DFT results

Within r²SCAN, CdAl2Te4 in I-42m is found to have a net moment of 0.00 μB/formula unit.